Computed values

r2SCAN+U predicts that tetragonal CaF6Mn2 (space group P4_2/mnm, No. 136) has a C11 of 97.2 GPa, a C12 of 79.8 GPa, a C13 of 68.7 GPa, a C33 of 157 GPa, a C44 of 26.2 GPa and a C66 of 70.7 GPa.
r2SCAN+rVV10 predicts that triclinic C10H13NOS (space group P-1, No. 2) has a C44 of 7.2 GPa, a C55 of 10.1 GPa, a C66 of 7.0 GPa, a C14 of -2.2 GPa, a C15 of -3.8 GPa and a C16 of 2.6 GPa.
r2SCAN+rVV10 predicts that C3H10N10O (space group P-1) has a C44 of 8.2 GPa, a C55 of 8.1 GPa, a C66 of 7.6 GPa, a C14 of -0.8 GPa, a C15 of -2.1 GPa and a C16 of 0.1 GPa.
r2SCAN+rVV10 predicts that monoclinic C16H12CuN4O4 (space group C2/c, No. 15) has a C44 of 14.0 GPa, a C55 of 8.9 GPa, a C66 of 8.1 GPa, a C15 of 0.4 GPa, a C25 of 2.2 GPa and a C35 of 1.1 GPa.
r2SCAN gives SrPdIn5 (space group P4/mmm) a C11 of 98.4 GPa, a C12 of 28.4 GPa, a C13 of 33.3 GPa, a C33 of 86.8 GPa, a C44 of 24.0 GPa and a C66 of 27.9 GPa.
r2SCAN gives rhombohedral Ag6AlF12 (space group R-3, No. 148) a C11 of 104 GPa, a C12 of 73.5 GPa, a C13 of 50.9 GPa, a C33 of 71.4 GPa, a C44 of 10.2 GPa and a C14 of 2.4 GPa.
r2SCAN gives Sr3(BO3)2 (space group C2/m) a C46 of 14.5 GPa.
r2SCAN predicts that orthorhombic AuIr2La2 (space group Immm, No. 71) (remark: elastically unstable) has a C11 of 164 GPa, a C12 of 99.0 GPa, a C13 of 75.5 GPa, a C22 of 147 GPa, a C23 of 63.2 GPa and a C33 of 172 GPa.
r2SCAN+rVV10 gives triclinic C19H16N2OS (space group P1, No. 1) a C44 of 8.4 GPa, a C55 of 4.4 GPa, a C66 of 3.4 GPa, a C14 of -3.8 GPa, a C15 of 0.2 GPa and a C16 of -0.1 GPa.
r2SCAN predicts that orthorhombic GeMgO4Zn (space group Imma, No. 74) has a C44 of 109 GPa, a C55 of 109 GPa and a C66 of 70.5 GPa.
r2SCAN gives Sc9Te2 (space group Cmc21) a C44 of 37.4 GPa, a C55 of 50.4 GPa and a C66 of 54.4 GPa.
r2SCAN gives Sc5Se2 (space group C2/c) a C46 of -13.9 GPa.
r2SCAN+rVV10 predicts that monoclinic S3TeZr2 (space group C2/m, No. 12) has a C44 of 38.6 GPa, a C55 of 23.1 GPa, a C66 of 14.6 GPa, a C15 of -8.5 GPa, a C25 of -6.5 GPa and a C35 of -31.2 GPa.
r2SCAN+U gives monoclinic AlMnO8W2 (space group Pc, No. 7) a C46 of 4.5 GPa.
r2SCAN predicts that Sr7Pd4O15 (space group Pc) has a C11 of 219 GPa, a C12 of 73.8 GPa, a C13 of 79.3 GPa, a C22 of 171 GPa, a C23 of 74.2 GPa and a C33 of 151 GPa.
r2SCAN+rVV10 predicts that triclinic C13H9BrN2 (space group P-1, No. 2) has a C44 of 7.4 GPa, a C55 of 1.8 GPa, a C66 of 2.3 GPa, a C14 of 0.6 GPa, a C15 of -1.0 GPa and a C16 of 1.5 GPa.
r2SCAN gives monoclinic IrNa2O4Rb2 (space group P2_1/c, No. 14) a C44 of 32.7 GPa, a C55 of 28.0 GPa, a C66 of 23.7 GPa, a C15 of 14.4 GPa, a C25 of -9.4 GPa and a C35 of -1.0 GPa.
r2SCAN+rVV10 gives monoclinic S3SeSn2 (space group Pm, No. 6) a C11 of 27.5 GPa, a C12 of 11.4 GPa, a C13 of 11.6 GPa, a C22 of 128 GPa, a C23 of 34.4 GPa and a C33 of 128 GPa.
r2SCAN+rVV10 gives tetragonal As4BeCdSn2 (space group I-4, No. 82) a C16 of -0.1 GPa.
r2SCAN gives Sr(N3)F (space group P21/m) a C44 of 29.0 GPa, a C55 of 25.5 GPa, a C66 of 32.3 GPa, a C15 of -20.0 GPa, a C25 of 4.0 GPa and a C35 of -13.5 GPa.
r2SCAN gives monoclinic O6SY2 (space group C2/c, No. 15) a C46 of -2.0 GPa.
r2SCAN gives orthorhombic AlRhYb (space group Pnma, No. 62) a C11 of 145 GPa, a C12 of 80.5 GPa, a C13 of 70.7 GPa, a C22 of 137 GPa, a C23 of 91.6 GPa and a C33 of 148 GPa.
r2SCAN+U gives Ge3MoF9 (space group Cc) a C11 of 21.2 GPa, a C12 of 4.3 GPa, a C13 of 3.6 GPa, a C22 of 26.4 GPa, a C23 of 17.9 GPa and a C33 of 24.4 GPa.
r2SCAN gives LaScPt (space group P4/nmm) a C11 of 107 GPa, a C12 of 55.2 GPa, a C13 of 68.2 GPa, a C33 of 121 GPa, a C44 of 5.7 GPa and a C66 of 19.9 GPa.